Computed values

Within r²SCAN, tetragonal Ga₂Pd₄FeMg in P4/mmm is found to have an average QTAIM charge of Mg of 1.61 e, an average QTAIM charge of Fe of 0.72 e, an average QTAIM charge of Pd of -0.79 e and an average QTAIM charge of Ga of 0.41 e.